Al2 Fe1 Mn3 V2 (Fmmm) by optPBE-vdW (remark: doubtful) -> cell volume 388.2 Å³, number of formula units Z 4
MgZn3O4 (P3m1) by PBEsol -> volume of the unit cell 189.8 Å³, number of atoms in the cell 16
HgV2O6 (mercury(II) metavanadate) (C2/m) by r2SCAN+U -> cell volume V (18 atoms) 226.4 Å³
InAlPAs (Pmm2) by SCAN -> unit cell volume 95.95 Å³, number of formula units Z 1
Sr2Mg2SiSn (P21/m) by r2SCAN+rVV10 -> unit cell volume (12 atoms) 333.0 Å³, volume per atom 27.75 Å³
Sr2ScNbO6 (P4/mmm) by PBEsol -> unit cell volume 131.0 Å³, number of atoms in the cell 10
Co15 Cu2 Lu2 (R-3m) by r2SCAN -> unit cell volume (hexagonal axes) 713.1 Å³, number of formula units Z 3
N3 Ti2 Zr1 (Fddd) by r2SCAN -> conventional cell volume (Z = 16) 998.4 Å³
Al2 As1 Ga2 Sb3 (R3m) by PET-OMat-S (machine-learned potential) -> volume of the conventional unit cell (hexagonal axes) 681.7 Å³, number of formula units Z 3, volume per atom 28.40 Å³
Al1 Si1 Ti3 (Pm-3m) by PET-MAD-S 1.6 (machine-learned potential) -> unit cell volume 96.61 Å³, number of formula units Z 1
Al1 Mg2 P2 Ru5 (P4/mbm) by r2SCAN -> unit cell volume 284.6 Å³, number of atoms in the cell 20, volume per atom 14.23 Å³
Cu2 In1 Tb2 (P4/mbm) by r2SCAN -> conventional cell volume 210.3 Å³, number of formula units Z 2
Co1 Pt1 Ru1 Si6 (Imm2) by PBEsol -> volume of the unit cell 255.9 Å³, number of formula units Z 2
Ba3 O9 Sr1 Ta2 (P63/m) by SevenNet-0 (machine-learned potential) -> unit cell volume (Z = 2) 510.9 Å³
GeS3 (C2/m) by r2SCAN+rVV10 -> volume of the unit cell (Z = 8) 824.6 Å³
Au5 Cu2 Zn5 (C2/m) by r2SCAN -> conventional cell volume 359.5 Å³, number of formula units Z 2